First-principles data

Task: estimate the r²SCAN+rVV10 result for triclinic C36H34CoN2O6 (P-1, no. 2).
Answer: magnetic moment on the cobalt atom 2.57 μ_B

Task: estimate the r²SCAN+rVV10 result for orthorhombic ordered Mg0.5Hg0.5Se (Pmn2_1, no. 31).
Answer: shear modulus 14.2 GPa, E 39.0 GPa, Poisson's ratio σ 0.37, theoretical density 5.79 g/cm3, hydrostatic bulk modulus 50.8 GPa and universal anisotropic index 0.27